Calculated properties

At the r²SCAN level, tetragonal Cl1 F4 K1 Rb2 Se1 Zr1 (I4mm, No. 107) shows a total magnetic moment of 0.00 μB/formula unit.